Simulation summary

crystal  symmetry  theory  remark  result
monoclinic Na2ZnSnSTe3  Cm, no. 8  PET-OMat-S (machine-learned potential)  -  cell volume (Z = 2) 542.2 Å³
orthorhombic TaN  Cmcm, no. 63  PET-MAD-S 1.6 (machine-learned potential)  -  conventional cell volume (8 atoms) 85.94 Å³; volume per atom 10.74 Å³
orthorhombic Hg2ZnS3  Cmc2_1, no. 36  r2SCAN+rVV10  -  volume of the conventional unit cell (24 atoms) 558.2 Å³
RbKGeF6  P3m1  DFT-PBEsol  -  cell volume V (9 atoms) 135.0 Å³; volume per atom 15.01 Å³
DyOI  P4/nmm  DFT-PBE  -  volume of the conventional unit cell (6 atoms) 161.3 Å³
Na2O  Fm-3m  r2SCAN+rVV10  -  unit-cell volume 164.4 Å³; number of atoms in the cell 12
SnWO5  I4mm  DFT (LDA)  doubtful  volume of the conventional unit cell 257.0 Å³; number of atoms in the cell 14
MnP2FeO6  R3  DFT-PBE  -  volume of the conventional unit cell (hexagonal axes) 470.2 Å³; number of atoms in the cell 30; volume per atom 15.67 Å³
trigonal NbGe2O6  P-31m, no. 162  mBEEF  -  unit cell volume (9 atoms) 91.06 Å³
YGa2  P6/mmm  rSCAN  -  unit-cell volume (3 atoms) 62.34 Å³
KCrSbO6  P2/c  DFT-r2SCAN  -  volume of the unit cell 286.6 Å³; number of formula units Z 2
tetragonal ZrRuZn2  P4/mmm, no. 123  vdW-DF-cx  -  unit cell volume 62.56 Å³; number of atoms in the cell 4; volume per atom 15.64 Å³
fct CoPt  -  PET-OMat-S (machine-learned potential)  -  unit-cell volume (2 atoms) 26.89 Å³
orthorhombic SO2  Aea2, no. 41  DFT (LDA)  -  cell volume V 166.5 Å³; number of atoms in the cell 12
rhombohedral Ba3ZnO4  R-3c, no. 167  DFT-HSE06  -  volume of the conventional unit cell (hexagonal axes, 48 atoms) 893.3 Å³; volume per atom 18.61 Å³
GaAl3As4  Pmm2  DFT-PBEsol  -  volume of the unit cell 182.4 Å³; number of formula units Z 1; volume per atom 22.80 Å³